Formula, Symmetry, Theory, Mean linear thermal expansion coefficient at 300 K [10⁻⁶/K], Mean Grüneisen parameter at 300 K, Heat capacity at constant pressure at 300 K [J/(mol K)], Entropy at 298.15 K [J/(mol K)], experimental value
magnesium telluride (MgTe), #160, r²SCAN, 5.920, 0.582, 47.06, 74.86, MgTe (phase not stated): standard entropy 74.5 J/(mol K) (298 K)
AgGaO2, C2/m, r²SCAN, 7.293, 1.253, 79.76, 89.08, -
Ca3GaO, #221, r²SCAN, 14.65, 1.383, 119.25, 161.10, -
B2 ruthenium monosilicide (RuSi), -, GGA-PBEsol, 7.873, 2.199, 44.74, 46.58, -
gallium(III) antimonide (GaSb), -, r²SCAN, 6.846, 0.805, 47.76, 75.56, "linear thermal expansion coefficient 6.02 10⁻⁶/K (zincblende, 300 K), Grüneisen parameter 0.75 (high-temperature value, thermal expansion), heat capacity 48.5 J/(mol K) (298.15 K), standard entropy 75 J/(mol K) (zincblende, 298 K)"
wurtzite beryllium sulphide (BeS), -, PET-OMAD-S (machine-learned potential), 5.158, 0.677, 36.26, 30.68, "BeS (F-43m): heat capacity 34 J/(mol K) (298 K); BeS (cubic, F-43m): standard entropy 34 J/(mol K)"
palladium diarsenide (PdAs2), #205, GGA-PBEsol, 8.975, 1.606, 71.16, 92.55, -
chalcopyrite copper aluminium diselenide (CuAlSe2), -, PET-OMAD-S (machine-learned potential), 6.870, 0.806, 92.48, 136.96, -